First-principles data

Crystal	Space group	Case	Method	Remark	Formation energy for E$_F$ in the middle of the band gap [eV]
ordered ZnTe$_{0.125}$Se$_{0.875}$	F$\bar{4}$3m	Er on the Zn site (Er$_{Zn}$), Wyckoff 16e, fractional coordinates (0.62, 0.62, 0.62), defect formation energy minimized over allowed chemical potentials	r2SCAN with HSE06 band edges	further charges may be stable	0.91